First-principles data

compound & space group & method & total spin moment [μB per formula unit] \\
\hline
tetragonal TlGaCl$_4$ & I$\bar{4}$2m & r²SCAN+rVV10 & 0.00 \\
orthorhombic Hg$_3$OCl$_2$ & Imma & r²SCAN+rVV10 & 0.00 \\